Computed values

r²SCAN+rVV10 gives I41/amd CaCrO4(110) on P4/nmm SrHBr(001) a work of separation of 0.32 J/m², a shortest distance across of 2.72 Å and an interface dipole of -0.29 eV.
r²SCAN+U predicts that Ca2TaMoO6 in C2/m, monoclinic has a distance to the next valence band of its spin of 0.12 eV.
r²SCAN gives CsZr2As3 in P-3m1, trigonal a shear modulus of 36 GPa and a Young's modulus of 89 GPa.
r²SCAN+U gives AgCoRhF6 in P312, trigonal (600 K) a median speed (heat carriers along the worst direction) of 1.2 km/s and a median lifetime (heat carriers along the worst direction) of 2.4 ps.
r²SCAN+rVV10 predicts that InSn6Te8 in R-3, rhombohedral has a barrier to sliding of 9.23 meV/Å² and a barrier to sliding, at the harder gap if there are two of 9.23 meV/Å².
r²SCAN+rVV10 predicts that U2O2IBr in P4mm has a mean electron effective mass of 4.00 electron masses.
r²SCAN gives Y4RuSb in C2/c, monoclinic a nearest neighbours (Y–Ru) of 2.82 Å and a nearest neighbours (Y–Sb) of 3.20 Å.
r²SCAN gives SrO2 (strontium dioxide) in Pnma, orthorhombic (remark: has imaginary modes) a most imaginary phonon frequency of -27 cm-1 and a highest phonon frequency of 884 cm-1.
r²SCAN predicts that Ag3S2Br2 in C2/m, monoclinic has a computed band gap of 0.00 eV.
r²SCAN gives Y2Pd5Au in Pbam, orthorhombic a field gradient Vzz (Y) of 0.23 ×10²¹ V/m² and a field gradient's asymmetry (Y) of 0.26.
HSE06 predicts that Ni6V2O9 in P-31c, trigonal has a largest atomic moment of 1.68 μB, a magnetisation of 0.00 T and a lead of parallel spins over the best other order of -40 meV per magnetic atom.
r²SCAN gives Ca4Th3PuN8 in R-3m, rhombohedral a sizes of spin moments (with spin-orbit coupling, Pu) of 3.50 μB and a net spin moment (with spin-orbit coupling) of 3.86 μB per formula unit.
RPA@r²SCAN gives CoPtSi4 in P4/mmm, tetragonal (remark: doubtful: the cell and its end members may not have kept one structure) an energy of mixing from CoSi2 and PtSi2 in the Fm-3m structure of -26.39 meV/atom.
MACE-MPA-0 (machine-learned potential) gives a neutral Mn vacancy in a sheet of RhMn3Te8 (36-atom cell, from the pure elements) (remark: doubtful) a formation energy of 1.95 eV.
PBEsol gives MgAu2SnSe3Te in Cm, monoclinic (remark: without LO-TO splitting) a highest zone-center phonon frequency of 281 cm⁻¹.
r²SCAN predicts that NbFe2B2 in I4/mmm, tetragonal has a log moment slope with log volume of 1.56 and a hydrostatic bulk modulus of 240 GPa.
r²SCAN predicts that Nb6InGa in R-3, rhombohedral has a plasma frequency of 3.69 eV, a rms Fermi velocity of 2.73 ×10⁵ m/s, a resistivity times mean free path of 10.8 ×10⁻¹⁶ Ω m², a lowest plasma frequency of 3.65 eV, a highest plasma frequency of 3.71 eV and a resistivity times mean free path along best axis of 10.7 ×10⁻¹⁶ Ω m².
r²SCAN+U ΔSCF, scaled to measurement gives Sr3Lu2Si3O12 in Ia-3d, cubic an estimated energy of Ce³⁺'s lowest 4f-5d absorption of 2.38 eV.
r²SCAN+U predicts that MnP2O7 in P-1, triclinic (300 K) has a median speed (heat carriers along the best direction) of 3.0 km/s and a median lifetime (heat carriers along the best direction) of 7.4 ps.
r²SCAN+rVV10 gives Ba12As5N2 in C2/m, monoclinic an electrons outside the atoms per formula unit of 0.26.
r²SCAN gives VCoPt in Cmcm, orthorhombic a formation energy of -0.34 eV per atom.
r²SCAN predicts that Hf on Si's site in amorphous Si2N2O (mean over sites) (remark: the same calculation in HSE06 failed its lab check in oxides; a learned potential made the glass) has a transition level above valence band (+1/0) of -0.10 eV and a transition level above valence band (0/-1) of 3.14 eV.
PBEsol gives TiPt4Cu in F-43m, cubic (remark: doubtful) a Poisson's ratio (Hill average) of 0.325 and a longitudinal speed of sound in a polycrystal of 4.671 km/s.
r²SCAN+rVV10 gives PaO2I in Cmcm, orthorhombic a mean Bader basin volume (Pa) of 16.7 Å³, a mean Bader basin volume (O) of 15.2 Å³ and a mean Bader basin volume (I) of 47.2 Å³.
r²SCAN gives CaRh2 in Fd-3m, cubic a rms displacement along one axis at 0 K (Ca) of 0.050 Å and a rms displacement along one axis at 0 K (Rh) of 0.038 Å.
r²SCAN predicts that HfNbIr2 in P4/mmm, tetragonal has a shear modulus of 86.8 GPa, a Young's modulus of 233 GPa, a Poisson ratio of 0.34, a density of 16.5 g/cm³, a hydrostatic bulk modulus of 245 GPa and a universal anisotropy index of 0.54.
SevenNet-l3i5 (machine-learned potential) gives InAl3Sb4 in Pmm2, orthorhombic a lowest optical phonon at the zone centre (negative if imaginary) of 39.55 cm⁻¹.
r²SCAN gives MgCdSi2P4 in I-4 a static dielectric constant of 11.0.
r²SCAN, on the structure from HSEsol, of the electrons alone, at long wavelengths predicts that Rb4LiSn8TeI3Cl16 in P1, triclinic has a refractive index in r2SCAN of 2.013 and a birefringence in r2SCAN of 0.468.
PBEsol gives TiSi3C4 in P3m1, trigonal a formation energy of -0.17 eV per atom.
r²SCAN+rVV10 shifted to the HSE06 gap gives CsK3Tl2Br6 in C2/m, monoclinic an onset of direct absorption at 1 per μm of 4.60 eV, a computed onset above band gap of 0.06 eV, an onset of direct absorption at 10 per μm of 5.02 eV, a direct absorption at 589 nm of 0.00 per μm and an efficiency of an ideal solar cell 0.5 μm thick by direct absorption of 0.0 %.
r²SCAN+rVV10 gives Ca3LaSe4 in Cmmm a plasma frequency of 3.22 eV, a rms Fermi velocity of 6.37 ×10⁵ m/s, a resistivity times mean free path of 30.5 ×10⁻¹⁶ Ω m², a lowest plasma frequency of 2.97 eV, a highest plasma frequency of 3.42 eV and a resistivity times mean free path along best axis of 27.7 ×10⁻¹⁶ Ω m².